[r²SCAN] BaCaTiO₄ (#63): unit cell volume = 451.4 Å³, number of formula units Z = 4, volume per atom = 16.12 Å³
[r²SCAN] In₂Ta₂NbSe₆ (#155): conventional cell volume (hexagonal axes, Z = 3) = 814.4 Å³